[the Bethe-Salpeter equation (on r2SCAN's bands)] Ca2Ti3O8 in C2/m, #12, gap: HSE06: lowest singlet exciton binding energy from the Bethe–Salpeter equation = 0.930 eV, first bright exciton's total oscillator strength = 0.39 per nm³, f_osc (first bright exciton, optimal polarization) = 1.2 per nm³, energy of the lowest singlet exciton relative to the lowest triplet = 105.7 meV